When W4MnSi (P4/mcc) is calculated with DFT-PBE, the cell volume V (12 atoms) is 176.3 Å³. When Cd3HgTe4 (R3m) is calculated with DFT-PBEsol, the cell volume V (hexagonal axes) is 821.8 Å³ and the number of atoms in the cell is 24. When HfSi (Cmmm, #65) is calculated with DFT-PBEsol, the cell volume V is 67.74 Å³ and the number of formula units Z is 2. We ran DFT-r2SCAN on Pb5Zn2F14 (P-1) and found that its cell volume V (Z = 2) is 629.6 Å³. When Sc3NiSi3 (Imm2, #44) is calculated with DFT-PBE, the cell volume V is 244.4 Å³ and the number of atoms in the cell is 14. We ran DFT-r2SCAN on Co2AlSi2 (P-3m1, #164) and found that its cell volume V (Z = 1) is 60.17 Å³ and its volume per atom is 12.03 Å³. When Zr2SiGe (Pmc21, #26) is calculated with DFT-r2SCAN, the cell volume V is 145.6 Å³ and the number of formula units Z is 2. We ran DFT-HSE06 on Zn4PS2Cl (I-42m) and found that its cell volume V is 337.3 Å³ and its number of atoms in the cell is 16.